Computed values

formula, space group, theory, density ρ [g/cm^3], decomposition energy (negative if stable) [meV per atom]
CuTiO3 (copper titanate), P-1, r2SCAN+U, 5.04, 40